Computed values

Task: estimate the r2SCAN+rVV10 result for In2Sr3As4 [C2/c] (T/K = 300).
Answer: frequency below which phonons contribute 50% of κ_L 33 1/cm and frequency below which phonons contribute 90% of κ_L 117 1/cm